DFT results

With hybrid DFT (HSE06), we obtain for CsYCdSe3 [Cmcm] a unit cell volume (Z = 4) of 777.6 Å³ and a volume per atom of 32.40 Å³. Calculations on Pb3SeO4I2 [Amm2] with hybrid DFT (HSE06) yield a unit cell volume (Z = 2) of 444.8 Å³ and a volume per atom of 22.24 Å³. Calculations on NiSeO4 (nickel(II) selenate) [Cmcm] with r²SCAN+U yield a unit cell volume (24 atoms) of 280.6 Å³ and a volume per atom of 11.69 Å³. With r²SCAN+rVV10, we obtain for TiNbVW [F-43m] a unit cell volume (16 atoms) of 252.2 Å³. Calculations on Cu4Mg2HfTiO8 [C2/c] with DFT (r2SCAN) yield a unit cell volume of 762.9 Å³ and a number of formula units Z of 4. With DFT (r2SCAN), we obtain for KZrSe2 [R-3m] a unit cell volume (hexagonal axes, Z = 3) of 306.0 Å³ and a volume per atom of 25.50 Å³. Calculations on TiAuAl [I4mm] with PET-OMAD-S (machine-learned potential) yield a unit cell volume of 95.27 Å³, a number of atoms in the cell of 6 and a volume per atom of 15.88 Å³. Calculations on CsInBr2 [R-3m] with DFT-LDA yield a unit cell volume (hexagonal axes) of 450.4 Å³ and a number of formula units Z of 3. Calculations on CsZnScF6 [P312] with DFT-LDA yield a unit cell volume (9 atoms) of 157.6 Å³ and a volume per atom of 17.51 Å³. Calculations on ThHgSbP [P3m1] with hybrid DFT (HSE06) yield a unit cell volume (Z = 1) of 119.5 Å³. Calculations on MnPd [P4/mmm] with SevenNet-l3i5 (machine-learned potential) (remark: not the ground state) yield a unit cell volume of 30.57 Å³ and a number of atoms in the cell of 2. With PET-OMAD-S (machine-learned potential), we obtain for Ag2SnAsSe4 [P1] a unit cell volume (Z = 1) of 173.4 Å³ and a volume per atom of 21.67 Å³. With DFT (PBEsol), we obtain for KLiSe [P4/nmm] a unit cell volume of 142.8 Å³ and a number of atoms in the cell of 6. With DFT (PBEsol), we obtain for MgYIr2Ge2 [P-3m1] a unit cell volume of 103.0 Å³ and a number of formula units Z of 1. Calculations on In2PAs [P-4m2] with RPBE yield a unit cell volume of 114.9 Å³ and a number of atoms in the cell of 4. With DFT (PBEsol), we obtain for cubic Laves phase LaAl2 [Fd-3m] a unit cell volume of 523.7 Å³ and a number of formula units Z of 8. Calculations on CuAu3 [Pm-3m] with EAM (force field) yield a unit cell volume (4 atoms) of 61.21 Å³ and a volume per atom of 15.30 Å³. Calculations on MnVO4 [Pmc21] with r²SCAN+rVV10 yield a unit cell volume (Z = 2) of 123.0 Å³. With r²SCAN+D4, we obtain for BeHgS2 [R3m] a unit cell volume (hexagonal axes) of 232.7 Å³ and a number of atoms in the cell of 12. Calculations on CaIn2F8 [C2/m] with DFT (r2SCAN) yield a unit cell volume of 255.2 Å³, a number of atoms in the cell of 22 and a volume per atom of 11.60 Å³. With hybrid DFT (HSE06), we obtain for Ba2CrNbO6 [Fm-3m] (remark: not the ground state) a unit cell volume of 517.3 Å³ and a number of formula units Z of 4. With DFT (PBE), we obtain for Ca2Sb [I4/mmm] a unit cell volume (12 atoms) of 383.5 Å³. With DFT (r2SCAN), we obtain for Ga2Sn [P63/mmc] a unit cell volume of 253.0 Å³ and a number of atoms in the cell of 12. With rev-vdW-DF2, we obtain for MgSnO2 [P4mm] a unit cell volume of 71.81 Å³ and a number of atoms in the cell of 4.